First-principles data

Compound; Space group; Theory; Remark; Result
InB4P3As2; R3m; rev-vdW-DF2; -; "unit-cell volume (hexagonal axes) 452.1 Å³; number of formula units Z 3; volume per atom 15.07 Å³"
trigonal Se; P3121; PET-OMat-S (machine-learned potential); -; unit-cell volume (3 atoms) 89.54 Å³
Be2Ge2PAs3; C2; SCAN+rVV10; -; "unit-cell volume 303.2 Å³; number of formula units Z 2; volume per atom 18.95 Å³"
La2NiPtGe6; P4mm; DFT-r2SCAN; -; "unit-cell volume (10 atoms) 195.8 Å³; volume per atom 19.58 Å³"
WTe2; R3m; r2SCAN+rVV10; -; "unit-cell volume (hexagonal axes, 9 atoms) 233.2 Å³; volume per atom 25.91 Å³"
Ta3VN4O4; Cm; DFT-PBEsol; -; "unit-cell volume 311.2 Å³; number of formula units Z 2"
Na2CdSnS4; I-4; r2SCAN+rVV10; -; "unit-cell volume 412.6 Å³; number of formula units Z 2"
ilmenite NaSbO3; R-3; DFT-r2SCAN; -; unit-cell volume (hexagonal axes, 30 atoms) 388.2 Å³
BaCa3S4; Cmmm; r2SCAN+rVV10; -; "unit-cell volume 405.0 Å³; number of formula units Z 2"
WIr; Cmmm; DFT-HSE06; -; "unit-cell volume (Z = 4) 119.4 Å³; volume per atom 14.92 Å³"
Lu2Hf2O7; C2/m; r2SCAN+D3(BJ)-ATM; -; "unit-cell volume 341.0 Å³; number of atoms in the cell 22"
NaLuS2; R-3m; DFT-r2SCAN; -; "unit-cell volume (hexagonal axes) 259.2 Å³; number of atoms in the cell 12"
BiFe3O6; Pc; r2SCAN+U+rVV10; -; "unit-cell volume (80 atoms) 894.4 Å³; volume per atom 11.18 Å³"
Zr8Rh; I4/mmm; BEEF-vdW; -; unit-cell volume (18 atoms) 391.9 Å³
β-TeO2; Pbca; r2SCAN+rVV10; -; "unit-cell volume (Z = 8) 365.5 Å³; volume per atom 15.23 Å³"
Hf3FeNi2; P4/mmm; DFT-PBEsol; -; "unit-cell volume 91.16 Å³; number of formula units Z 1"
Cu2ZnHg3B2Se8; C2; DFT-r2SCAN; -; "unit-cell volume 695.4 Å³; number of formula units Z 2"
Re2B; C2/m; DFT-r2SCAN; -; "unit-cell volume 139.0 Å³; number of atoms in the cell 12; volume per atom 11.58 Å³"
Mg2Al2Po5; P-3m1; DFT-r2SCAN; -; unit-cell volume (9 atoms) 300.9 Å³
SrPt2ZnCd; I-4m2; PET-OMAD-S (machine-learned potential); -; unit-cell volume (Z = 2) 207.4 Å³
LaAs2O4I; Amm2; r2SCAN+rVV10; -; unit-cell volume (Z = 2) 303.5 Å³
LiCuAl2; P4/mmm; DFT-r2SCAN; -; "unit-cell volume 54.76 Å³; number of formula units Z 1; volume per atom 13.69 Å³"
SrCo3O4; P4/mmm; MACE-MPA-0 (machine-learned potential); -; "unit-cell volume 115.6 Å³; number of formula units Z 1; volume per atom 14.46 Å³"
MnCoBe2; Fm-3m; DFT-r2SCAN; -; "unit-cell volume 149.1 Å³; number of atoms in the cell 16"
SiTeI; C2/m; rVV10; doubtful: it relaxed to a cell whose proportions differ from the given one's by over 8%; "unit-cell volume 426.4 Å³; number of formula units Z 4"
Be2SiON2; I-4m2; DFT-HSE06; -; unit-cell volume (Z = 2) 93.48 Å³
BaSr3Ni2H8; Amm2; DFT-HSE06; -; "unit-cell volume 423.5 Å³; number of formula units Z 2; volume per atom 15.13 Å³"
As2SSe2; R-3m; MACE-MPA-0+D3(BJ) (machine-learned potential); -; "unit-cell volume (hexagonal axes, 15 atoms) 333.1 Å³; volume per atom 22.20 Å³"
AlScInN3; Imm2; DFT-PBE; -; "unit-cell volume 132.5 Å³; number of formula units Z 2"
Cs2BaCaBr6; Pmmn; r2SCAN+rVV10; -; "unit-cell volume 839.4 Å³; number of formula units Z 2"
Co3NiSi4; R3; DFT-PBE; -; "unit-cell volume (hexagonal axes, 24 atoms) 263.7 Å³; volume per atom 10.99 Å³"
geversite (PtSb2); -; r2SCAN+rVV10; -; unit-cell volume (12 atoms) 271.9 Å³